According to DFT-HSE06, EuPbI4 (P2/m) has a calculated bandgap of 2.69 eV. According to DD-RSH-CAM with spin-orbit coupling, Li2GeS3 (lithium metathiogermanate) (Cmc2_1) has a calculated bandgap of 4.47 eV. According to GAM, KClF2 (P6_3/mmc) has a calculated bandgap of 3.18 eV. According to DFT-HSE06, Sr6Y2Ga4O15 (P2/c) has a calculated bandgap of 5.28 eV. At the DFT-HSE06 level, WRb2F8 (Imm2) shows a calculated bandgap of 5.41 eV. According to B3LYP, Os2Sb2TeS (P-1) has a calculated bandgap of 1.73 eV. At the DFT-HSE06 level, Fe4YBaO7 (P2_1) shows a calculated bandgap of 2.31 eV. At the DFT-r2SCAN level, lacunar spinel V4GeSe8 (F-43m) shows a calculated bandgap of 0.00 eV. At the DFT-HSE06 level, CdYKSe3 (Cmcm) shows a calculated bandgap of 3.00 eV. At the DFT-r2SCAN level, GaMgSc3 (Cmcm) shows a calculated bandgap of 0.00 eV. At the DFT-HSE06 level, TlReO2F4 (P-421m) shows a calculated bandgap of 3.80 eV. At the DFT-HSE06 level, Sc2BaTe4 (Pnma) shows a calculated bandgap of 1.04 eV.